Calculated properties

tetragonal ReCoPb$_2$O$_6$ in #87; PBE (remark: another spin order may be lower); total magnetic moment: 2.13 μB per formula unit